Computed values

- rhombohedral Hf1 In7 O12 [R-3]: DFT (r2SCAN) formation energy -2.02 eV per atom
- stillwellite-type calcium borophosphate: DFT-PBEsol formation energy -2.77 eV per atom
- monoclinic Ag3 Ba6 Cu1 [P21/m]: DFT (r2SCAN) formation energy -0.11 eV per atom
- monoclinic Cu2 Fr1 Rb1 Te2 [Cm]: r2SCAN+rVV10 formation energy -0.68 eV per atom
- tetragonal Ge1 P4 Sn1 Zn2 [I-4]: DFT (r2SCAN) formation energy -0.28 eV per atom
- orthorhombic C4 V1 Zr3 [Cmmm]: BLYP formation energy -0.78 eV per atom
- triclinic Ba1 Cu2 S3 Se1 Ti1 [P1]: DFT (r2SCAN) formation energy -1.29 eV per atom
- monoclinic Al1 B12 C2 [Cm]: DFT (r2SCAN) formation energy -0.11 eV per atom
- orthorhombic dirhenium heptoxide [P212121]: BLYP (remark: it relaxed far from the starting structure) formation energy -1.72 eV per atom; vs lab value: formation enthalpy = -1230 kJ/mol
- tetragonal Sr1 Zn11 [I41/amd]: PET-OMat-S (machine-learned potential) formation energy -0.17 eV per atom
- tetragonal Li2 N8 O1 Si4 Sr4 [P4/mnc]: DFT (r2SCAN) formation energy -1.52 eV per atom
- orthorhombic Br2 Cl1 Ti1 [Amm2]: rev-vdW-DF2 formation energy -1.61 eV per atom
- monoclinic cobalt metagermanate: r2SCAN+U formation energy -1.67 eV per atom
- tetragonal Cu4 Si2 Y1 [I4/mmm]: PET-OMat-S (machine-learned potential) formation energy -0.19 eV per atom
- tetragonal Ag2 Ba1 Mg1 Si1 [I-4m2]: DFT-PBEsol formation energy -0.21 eV per atom
- monoclinic F2 Hg1 O3 W1 [P21/m]: DFT (r2SCAN) formation energy -2.05 eV per atom